First-principles data

formula & space group & functional & result \\
\hline
RbMgAgTe$_{2}$ & No. 119 & hybrid DFT (HSE06) & volume of the unit cell 325.6 Å³; number of formula units Z 2 \\
BaAs$_{2}$ & No. 15 & DFT (r2SCAN) & conventional cell volume 348.5 Å³; number of formula units Z 4 \\
PbGaAlSe$_{4}$ & No. 125 & DFT-PBEsol & unit cell volume (Z = 2) 357.2 Å³; volume per atom 25.52 Å³ \\
Cu$_{3}$Sn$_{2}$Si$_{3}$P$_{6}$ & No. 217 & DFT (r2SCAN) & cell volume V (Z = 4) 1007 Å³ \\
W2N3 & I4/mmm & DFT-PBE & unit-cell volume (10 atoms) 112.2 Å³; volume per atom 11.22 Å³ \\
LuPb & I41/amd & DFT-PBEsol & volume of the conventional unit cell (Z = 4) 205.9 Å³ \\
Y$_{3}$AuAg$_{2}$ & No. 164 & LAK & unit-cell volume (6 atoms) 149.1 Å³; volume per atom 24.85 Å³ \\
La$_{3}$ZnO$_{4}$ & No. 215 & DFT-PBE & cell volume (8 atoms) 181.0 Å³ \\
ordered InP$_{0.375}$As$_{0.5}$Sb$_{0.125}$ & No. 6 & PET-OMAD-S (machine-learned potential) & conventional cell volume (16 atoms) 445.9 Å³ \\
half-Heusler LiMgP & - & PBE+D3 & unit-cell volume (12 atoms) 214.2 Å³ \\
hexagonal Laves phase ZrAl$_{2}$ & - & PET-MAD-S 1.6 (machine-learned potential) & unit-cell volume 209.1 Å³; number of formula units Z 4 \\
PtAu & No. 187 & DFT-PBEsol & unit cell volume 31.97 Å³; number of formula units Z 1 \\